{"formula": "CeRhZn2", "sg": "Cmcm", "xc": "r2SCAN meta-GGA", "remark": "the magnetic order is undecided", "largest atomic magnetic moment [Bohr magnetons]": 0.37, "magnetisation μ_0M [T]": 0.00, "unsigned degree of spin polarisation at E_F [%]": 0.00, "FM stabilisation energy against the most favourable competing order [meV per magnetic atom]": -4}
{"formula": "LaNi2Ag3", "sg": "P6/mmm", "xc": "HSE06 hybrid DFT", "theoretical VBM–CBM gap [eV]": 0.00}
{"formula": "Sr3V5O12", "sg": "I41/acd", "xc": "HSE06 hybrid DFT", "theoretical VBM–CBM gap [eV]": 2.04}
{"formula": "La2Zn12Al5", "sg": "R-3m", "xc": "r2SCAN meta-GGA", "lightness (L*)": 87, "a* coordinate in CIELAB color space": -1, "b* (CIELAB color)": 1, "C* value in CIELAB color space": 1}
{"formula": "BiAlTaO6", "sg": "P312", "xc": "r2SCAN meta-GGA", "V_zz at the O nucleus [×10²¹ V/m²]": 7.51, "asymmetry parameter η of the O EFG tensor": 0.47, "absolute value of eQV_zz/h at the oxygen nucleus [MHz]": 4.65, "max. NQR freq. (O) [MHz]": 1.34}
{"formula": "ScFeGa", "sg": "Imma", "xc": "r2SCAN meta-GGA", "width of the hyperbolic frequency range [eV]": 0.00, "absorptive part ε_2 of the interband dielectric function averaged from 800 to 2500 nm": 35}
{"formula": "SrCu2In3", "sg": "Cmcm", "xc": "r2SCAN meta-GGA", "theoretical VBM–CBM gap [eV]": 0.00}
{"formula": "ordered CuGa0.5Al0.5O5As", "sg": "P21", "xc": "HSE06 hybrid DFT", "theoretical VBM–CBM gap [eV]": 4.41}
{"formula": "FeGeSe", "sg": "P21/c", "xc": "r²SCAN + SOC", "remark": "The undoped crystal's own electrons and holes change the coefficient by 10 μV/K or more up to 10²⁰ per cm³ at 600 K and up to 10²⁰ at 900 K, and the second set's often at heavier doping and lower temperature too. Those values, of which some even have their sign reversed, hang on the gap, and on giving electrons and holes the same relaxation time. r2SCAN usually makes a gap too narrow", "undoped Seebeck coefficient α at room temperature (scattering rate ∝ DOS) [uV/K]": -766, "undoped Seebeck coefficient α at 600 K (scattering rate ∝ DOS) [uV/K]": -406, "undoped Seebeck coefficient α at 900 K (scattering rate ∝ DOS) [uV/K]": -275}
{"formula": "half-Heusler HfPdSn", "sg": "F-43m", "xc": "PET-OMat (a learned potential that was trained on PBE), at its own relaxed structure and not DFT's", "formation energy [eV atom⁻¹]": -0.72}
{"formula": "AgVF6", "sg": "R-3", "xc": "r2SCAN meta-GGA", "E_above_hull [meV/atom]": 0.0, "cohesive energy [eV atom⁻¹]": 4.16, "crystal density [g/cm³]": 4.08}
{"formula": "L12 VPd3", "xc": "r2SCAN meta-GGA", "lattice constant a [Å]": 3.877, "crystal density [g/cm³]": 10.55, "average nearest-neighbor distance [Å]": 2.741, "smallest first-neighbour distance of vanadium [Å]": 2.741, "maximum first-shell bond length around vanadium [Å]": 2.741}